Computed values

We ran rVV10 on monoclinic H4SnAs2F2 (space group C2/m) and found that its unit cell volume is 280.9 Å³ and its number of formula units Z is 2.